DFT results

At the HSE level, BaSnTe₂F [P4/nmm] shows a computed SOC-corrected band gap of 0.00 eV. At the r²SCAN level, Sc4HfIr5 [P4/mmm] shows a computed SOC-corrected band gap of 0.00 eV. According to HSE, Sn3GeTe4 [P4/mmm] has a computed SOC-corrected band gap of 0.00 eV. At the HSE06+D3 level, Ga15SbS16 [P3m1] shows a computed SOC-corrected band gap of 0.00 eV, a density of 4.07 g/cc and an E_compound − E_competing phases of 103 meV/atom.